Computed values

| compound | space group | system | functional | result |
|---|---|---|---|---|
| V-Co compound VCo | Pm3̄m, cubic | - | hybrid DFT (HSE06) | near-Fermi-level density of states (DOS, window half-width ≈ 0.2 eV) 0.231 states/eV per atom; spin polarization near the Fermi level 65.21 %; maximum site-projected spin moment 1.853 μ_B |
| MnP-type VS | - | (001)-plane biaxial strain: -0.5% | hybrid DFT (HSE06) | near-Fermi-level density of states (DOS, window half-width ≈ 0.2 eV) 0.413 states/eV per atom; elastic strain energy 0.663 meV atom⁻¹; mean in-plane normal stress in the tension-positive convention -1.465 GPa |
| TaNbV2N4 | Pmm2 | - | DFT (PBEsol) | near-Fermi-level density of states (DOS, window half-width ≈ 0.2 eV) 0.132 states/eV per atom; arithmetic mean of the Voigt and Reuss shear moduli 243.2 GPa; isotropic Young's modulus in the Voigt–Reuss–Hill (VRH) scheme 591.9 GPa; Hill-averaged Poisson ratio 0.217; polycrystalline longitudinal elastic wave velocity v_l 8.478 km/s; transverse sound velocity v_t of the polycrystalline aggregate 5.099 km/s |
| BaZnGe | P-6m2 | - | DFT (r2SCAN) | near-Fermi-level density of states (DOS, window half-width ≈ 0.2 eV) 0.384 states/eV per atom; Fermi-surface average of v_F 1.974 10⁵ m/s |